According to r2SCAN, Ag$_3$Sn$_2$Ge$_3$P$_6$ in I-43m has an average electron effective mass of 0.24 m_0.
At the r2SCAN level, the (100) surface of La5NiGa2 in Pbam (ending in La over La and Ga) shows a Δz of surface La (positive away from the slab center) of 0.06 Å.
At the r2SCAN with HSE06 band edges level, As incorporated on the P sublattice in Ag$_3$P$_{11}$ in Cm (site 2a at 0.81 0 0.04, in the growth that favours it most) shows a formation energy at the VBM for charge state 0 of 0.03 eV, a formation energy at the VBM for charge state -1 of 1.87 eV and a formation energy at the VBM for charge state -2 of 3.22 eV.
At the r2SCAN level, Ba$_3$BiTe$_2$O$_9$ in P-3m1 shows an electron occupation of the 5s subshell per tellurium atom of 1.4, an occupied Te 5s band centre relative to E$_F$ of -9.47 eV, an electron occupation of the 5p subshell per tellurium atom of 1.6, an occupied Te 5p band centre relative to E$_F$ of -6.85 eV, an electron occupation of the 2p subshell per oxygen atom of 5.0 and an occupied O 2p band centre relative to E$_F$ of -4.37 eV.
According to r2SCAN+U, Mn$_3$Ti(PO$_4$)$_4$ in Pm has a hole effective mass along the b axis of 1.6 m_0, a hole mass 10° off the bc-plane normal of 6.5 m_0 and a valence-band hole effective mass at an angle of 10° to c of 25 m_0.
At the r2SCAN level, Mg$_3$PdO$_2$(BO$_3$)$_2$ in C2/m shows a mean onsite force constant of the magnesium atoms of 169 N/m, a mean onsite force constant of the palladium atoms of 632 N/m, a mean onsite force constant of the boron atoms of 619 N/m and a mean onsite force constant of the oxygen atoms of 321 N/m.
At the r2SCAN level, CaPtAs in I41md shows an elastic stiffness C11 of 126 GPa, an elastic stiffness C12 of 56.2 GPa, an elastic stiffness C13 of 82.2 GPa, an elastic stiffness C33 of 198 GPa, an elastic stiffness C44 of 31.2 GPa and an elastic stiffness C66 of 33.6 GPa.
According to r2SCAN, Ca$_2$Ru$_2$O$_7$ in Ima2 has a mean onsite force constant of the calcium atoms of 103 N/m, a mean onsite force constant of the ruthenium atoms of 509 N/m and a mean onsite force constant of the oxygen atoms of 198 N/m.
At the r2SCAN with HSE06 band edges level, Cl on O's site in BiInO3 in Pna21 (site 4a at 0.17 0.16 0.23) shows a no-phonon line energy for hole trapping by the defect in charge state 0 of 3.23 eV, a Franck–Condon shift for hole capture at charge 0 of 1.34 eV, an average phonon energy ⟨ħω⟩ for hole trapping at a defect of charge 0 of 35 meV, a lower bound on the HR factor for hole capture at charge 0 of 37.9, a classical energy barrier for hole capture by multiphonon emission at charge 0 of 0.67 eV and an emission maximum assuming radiative hole capture by a center of charge 0 of 1.90 eV.
According to r2SCAN, LaYRh2In4 in C2/m (2 + 2 superlattice) has an average DOS within approximately ±0.4 eV of the Fermi level of 0.469 states/eV per atom.
Experiment gives CdS0.8Te0.2 (alloy, wurtzite, P63mc) an optical gap of 2.0 eV (film, direct allowed transition, optical transmission). At the GW (G0W0@r2SCAN) level, Cd$_5$TeS$_4$ in I-4m2 shows a computed band gap of 1.7 eV.
According to r2SCAN with spin–orbit coupling, Zr$_3$Al$_4$C$_6$ in R-3m (remark: The undoped crystal's own electrons and holes change the coefficient by 10 μV/K or more up to 10²¹ per cm³ at 300 K, up to 10²¹ at 600 K and up to 10²¹ at 900 K, and the second set's often at heavier doping and lower temperature too. Those values hang on the overlap, and on giving electrons and holes the same relaxation time. r2SCAN can close a real gap. HSE06 gives these bands no gap) has a Seebeck coefficient α at 300 K without doping of 2 uV/K and a Seebeck coefficient α at 900 K without doping of 4 uV/K.
At the r2SCAN+U level, a random alloy of Sr$_3$V$_{0.5}$Ru$_{1.5}$O$_7$ in I4/mmm shows a mean atomic volume of 13 Å³/atom.
According to r2SCAN, Sr$_2$Ca$_2$Ni$_3$C$_5$ in C2/m has a PDOS(E$_F$) of strontium 4d orbitals per eV per atom of Sr of 0.22, a PDOS(E$_F$) of calcium 3d orbitals per eV per atom of Ca of 0.16, a PDOS(E$_F$) of nickel 3d orbitals per eV per atom of Ni of 0.20 and a PDOS(E$_F$) of carbon 2p orbitals per eV per atom of C of 0.11.
According to r2SCAN, SrCu$_2$P$_4$ in Fddd has an imaginary dielectric function ε$_2$ (interband only) at 0.5 eV of 5.9, an imaginary dielectric function ε$_2$ (interband only) at 0.75 eV of 6.4, an imaginary dielectric function ε$_2$ (interband only) at 1 eV of 5.9, an imaginary dielectric function ε$_2$ (interband only) at 1.25 eV of 5.9, an imaginary dielectric function ε$_2$ (interband only) at 1.5 eV of 6.2 and an imaginary dielectric function ε$_2$ (interband only) at 2 eV of 8.0.
According to r2SCAN+U+rVV10, RbNaMnI$_4$ in P2$_1$/m has a ΔH$_f$ of -1.2 eV/atom.
According to r2SCAN+U, monoclinic MoCoCa2O6 in P21/c, #14 has a net magnetization of 0.0 μB/atom.
According to r2SCAN, MgP in P4$_2$/mnm has an electron Fröhlich coupling constant of 0.446, a stabilisation energy of the electron polaron of 20 meV, a polaronic electron mass of 0.34 m_0, a Fröhlich polaron coupling constant for holes of 0.656, a binding energy of the hole polaron of 30 meV and a polaron mass for holes of 0.61 m_0.
According to Boltzmann equation in r2SCAN, K$_3$Na$_2$LiP$_{18}$ in P1 (temperature: 300) has a mean phonon Γ/ω at 300 K (r2SCAN BTE) of 8.28 %.
As measured, MgH2 (P42/mnm) has a refractive index of 1.95 (at 589 nm, middle principal value). According to r2SCAN, γ-MgH$_2$ has a high-frequency dielectric constant of 3.71, a vibrational part of the static dielectric constant of 6.18, a refraction index of 1.93, a double refraction of 0.020, a reflectance R (hν < E$_g$) of 0.100 and an optical polarizability of 3.36 Å³ per formula unit.
According to r2SCAN, KCuMgTe$_2$ in P3m1 has a net magnetization of 0.0 μB/atom.
At the vdW-DF-C09 level, TiNi$_2$Sb in Fm-3m (on the lattice of ZrNi2Sb) shows an average DOS within approximately ±0.2 eV of the Fermi level of 0.577 states/eV per atom, a Fermi-surface average of v$_F$ of 3.815 10⁵ m/s and a max. atomic spin moment m$_s$ of 0.000 μ_B.
According to r2SCAN, a (001)-oriented Bi$_2$TeO$_6$ surface in Cmce (half a layer of O termination above O) has a surface energy σ of 1.1 J m-2.
At the r2SCAN level, YPt$_4$Au in F-43m shows a PDOS(E$_F$) of yttrium 4d orbitals per eV per atom of Y of 0.28, a PDOS(E$_F$) of platinum 5d orbitals per eV per atom of Pt of 0.46 and a PDOS(E$_F$) of gold 5d orbitals per eV per atom of Au of 0.050.
At the r2SCAN+rVV10 level, C$_{22}$H$_4$F$_8$O$_2$ in P-1 shows an elastic stiffness C44 of 8.4 GPa, an elastic stiffness C55 of 14.1 GPa, an elastic stiffness C66 of 10.7 GPa, an elastic stiffness C14 of -1.2 GPa, an elastic stiffness C15 of 2.8 GPa and an elastic stiffness C16 of -5.7 GPa.
According to r2SCAN, SrTa4O11 in P6322 has a high-frequency dielectric constant of 4.78, a vibrational part of the static dielectric constant of 35.1, a refraction index of 2.19, a double refraction of 0.062, a reflectance R (hν < E$_g$) of 0.138 and an optical polarizability of 27.9 Å³ per formula unit.
At the r2SCAN level, TaIrGa in P-6m2 shows an unscreened plasma frequency of 5.98 eV, a Fermi velocity v$_F$ (rms) of 7.72 ×10⁵ m/s, a resistivity–mean free path product (ρλ) of 10.7 ×10⁻¹⁶ Ω m², a ħω_p,min of 4.97 eV, a ħω_p (max) of 7.61 eV and a ρλ product along the best axis of 6.33 ×10⁻¹⁶ Ω m².
At the r2SCAN+rVV10 level, C$_7$H$_7$Ag$_2$BrO$_8$S in P-1 shows an elastic stiffness C45 of 2.1 GPa, an elastic stiffness C46 of 5.3 GPa and an elastic stiffness C56 of -0.2 GPa.
According to r2SCAN+rVV10 shifted to the HSE06 gap, BaMgHgCl$_6$ in P312 has a refractive index for 589 nm light polarised normal to the c axis of 1.81 and a c-axis refractive index at 589 nm of 1.78.
According to r2SCAN, Ba$_2$RhIrSn$_4$ in Amm2 has an average Bader volume per Ba atom of 28.0 Å3, an average Bader volume per Rh atom of 23.3 Å3, an average Bader volume per Ir atom of 26.5 Å3 and an average Bader volume per Sn atom of 27.2 Å3.
According to r2SCAN, Ga$_5$P$_3$Te$_3$ in Pmm2 has a ρ$_{calc}$ of 5.01 g/cc, an energy above the convex hull of competing phases of 43 meV per atom, a cohesive energy of 3.26 eV/atom and a D(E$_F$) of 0.02 per eV per atom.
According to r2SCAN with spin–orbit coupling, holes in gray As in R-3m (remark: The undoped crystal's own electrons and holes change the coefficient by 10 μV/K or more up to 10²⁰ per cm³ at 300 K, up to 10²¹ at 600 K and up to 10²¹ at 900 K, and the second set's often at heavier doping and lower temperature too. Those values hang on the overlap, and on giving electrons and holes the same relaxation time. r2SCAN can close a real gap. HSE06 gives these bands no gap) has a thermopower S with 1e+18 carriers/cm³ at 600 K of 18 uV/K, a thermopower S with 1e+19 carriers/cm³ at 600 K of 18 uV/K, a thermopower S with 1e+20 carriers/cm³ at 600 K of 19 uV/K and a thermopower S with 1e+21 carriers/cm³ at 600 K of 21 uV/K.